Simulation summary

At the DFT (r2SCAN) level, Co2Ni [C2/m] shows a Fermi-level density of states of 0.93 per eV per atom.

At the DFT (r2SCAN) level, RbKAu2Se2 [#164] shows a lowest zone-centre optic mode frequency (negative when imaginary) of 33.13 cm⁻¹.

According to rVV10, a sheet of BiSe2 [C2/m] (1 layer) has an energy of cleavage of 0.51 J/m².

According to HSEsol, Cu12Hg6Sn5SiTe24 [#5] has an atomic volume of 29.0 Å^3/atom.

At the DFT (r2SCAN) level, Sr6Bi2O11 [#1] shows an average QTAIM charge of Sr of 1.61 e, an average QTAIM charge of Bi of 2.47 e and an average QTAIM charge of O of -1.33 e.

At the DFT (r2SCAN) level, a Li–vacancy defect pair (Li_Be–Va_Be) in bromellite (BeO) (remark: Li_Be–v_Be can rearrange into a lower defect) shows an association energy (Li_Be′ + Va_Be^{•} -> (Li_Be–Va_Be)^{×}, positive means attraction) of 0.69 eV, an association energy (Li_Be′ + Va_Be^{×} -> (Li_Be–Va_Be)′, positive means attraction) of 0.21 eV, an association energy (Li_Be′ + Va_Be′ -> (Li_Be–Va_Be)′′, positive means attraction) of -0.40 eV and an association energy (Li_Be′ + Va_Be′′ -> (Li_Be–Va_Be)′′′, positive means attraction) of -1.20 eV.

At the r2SCAN with HSE06 band edges level, interstitial H (H_i) in SrSiO3 [#221] (remark: further charges may be stable) shows a (1+/1−) defect level above the top of the valence band of 4.20 eV and a (1+/1−) defect level below the bottom of the conduction band of 0.51 eV.

At the DFT (r2SCAN) level, AlGe [Pnnm] shows a theoretical density of 3.86 g cm⁻³, an energy above the convex hull of competing phases of 43 meV atom⁻¹ and a cohesion energy of 3.69 eV/atom.

At the DFT (r2SCAN) level, BaGa2Sb2O7 [R32] shows a conduction-band density-of-states effective mass of 3.5 m_e, a CB effective density of states at 300 K of 1.7e+20 per cm³, a gap to the next-higher conduction band of 1.07 eV, a valence-band hole effective mass of 1.9 m_e, a DOS effective mass m*_DOS (holes) of 2.0 m_e and an effective valence band density of states (300 K) of 7.1e+19 per cm³.

According to r2SCAN+U, Ca2TiMoO6 [#14] has a theoretical energy gap of 1.12 eV.

At the DFT (r2SCAN) level, the (201) surface of L10 CrPt [P4/mmm] shows a workfunction of 4.53 eV.

According to r2SCAN+rVV10, Cs4RbK3Cl8 [R-3m] has an electron effective mass m* of 0.44 m_e.

According to DFT (r2SCAN), AgAuCr2Se4 [P-6m2] has an electric field gradient (EFG) V_zz at silver nuclei of -20.8 ×10²¹ V/m², an electric field gradient asymmetry η at the silver nucleus of 0.00, an electric field gradient (EFG) V_zz at chromium nuclei of 1.28 ×10²¹ V/m², an electric field gradient asymmetry η at the chromium nucleus of 0.00, a magnitude of C_Q(Cr) of 4.65 MHz and a highest nuclear quadrupole resonance frequency of chromium of 2.32 MHz.

At the DFT (r2SCAN) level, Co2Sb3 [#167] shows a Co spin moment magnitude (with SOC) of 0.40 μB and a total spin moment (SOC included) of 0.77 μB per formula unit.

According to r2SCAN, against HSE06's band edges, interstitial N (N_i) in CaGeO3 perovskite [#62] has a defect donor level below the conduction band edge of 1.78 eV, an acceptor level above the VBM of 3.26 eV and a deepest defect level measured from the nearest band edge of 1.78 eV.

At the DFT (r2SCAN) level, Sr6Y2Al4O15 [C2] shows a wavenumber of the most intense Raman band of 783 cm⁻¹, an integrated intensity of the strongest Raman line as a percentage of the total of 5, a Raman efficiency of the strongest peak of 4.5 ×10⁻⁹ per cm per sr, a spectrally integrated Raman efficiency (all bands) of 91 ×10⁻⁹ per cm per sr and a mean optical dielectric constant of 3.27.

According to r2SCAN with hybrid band edges, a GaN channel with an Al0.5Ge0.5O1.27N0.32 dielectric (remark: a learned potential made the glass) has a valence band offset of the semiconductor with respect to the insulator of 1.107 eV.

At the DFT (r2SCAN) level, Y7Ru2Bi2 [#44] shows an atomic volume of 27.5 Å^3/atom.

According to r2SCAN+rVV10, Cs2YbBrCl3 [#107] has an electron effective mass m* of 0.41 m_e.

At the r2SCAN+rVV10 level, BiAlO3 [R-3] shows a mean phonon frequency ⟨ω⟩ for Bi atoms of 122 cm⁻¹, a mean phonon frequency ⟨ω⟩ for Al atoms of 424 cm⁻¹ and a mean phonon frequency ⟨ω⟩ for O atoms of 473 cm⁻¹.

At the r2SCAN with HSE06 band edges level, Zr on La's site in La2Si2O7 [C2/m] (remark: further charges may be stable) shows a (1+/0) defect level above the top of the valence band of 5.22 eV and a (1+/0) defect level below the bottom of the conduction band of 1.01 eV.

At the hybrid DFT (HSE06) level, a Sm-on-Ti substitution (Sm_Ti) in Ti3GeO8 [#21] (Wyck. 4k, x/a = 0.25, y/b = 0.25, z/c = 0.75) (remark: further charges may be stable; 4f levels left out) shows a (0/1−) defect level above the top of the valence band of 1.18 eV and a (0/1−) defect level below the bottom of the conduction band of 2.79 eV.

At the DFT (r2SCAN) level, ordered CaSe0.2S0.8 [#12] shows a ratio of bulk to shear moduli (K/G) of 1.42, a longitudinal sound velocity v_L of 6.33 km s⁻¹, a transverse wave speed c_T of 3.81 km s⁻¹, a Debye sound velocity v_D of 4.22 km s⁻¹, a Debye characteristic temperature of 437 K and a minimum phonon thermal conductivity of 0.94 W/(m K).

According to hybrid DFT (HSE06), a vacant O site (Va_O) in β-WO3 [#60] (crystallographic site 8d, x/a = 0.22, y/b = 0.49, z/c = 0.01) (remark: further charges may be stable) has a (2+/1+) defect level above the top of the valence band of 2.86 eV, a (2+/1+) defect level below the bottom of the conduction band of 0.02 eV, a (1+/0) defect level above the top of the valence band of 2.88 eV and a (1+/0) defect level below the bottom of the conduction band of 0.00 eV.